First-principles data

We ran r2SCAN on tetragonal Na1 Rb3 S2 in P-4m2 and found that its volume of the conventional unit cell is 213.4 Å³ and its number of formula units Z is 1.